Simulation summary

## Sc₂Y₂SrSi₂S in No. 129
DFT (r2SCAN) results
remark: the magnetic order is undecided
magnetic moment: 1.43 μB per formula unit

## PtSb2S4 in P21/m
r2SCAN+rVV10 results
magnetic moment: 0.00 μB per formula unit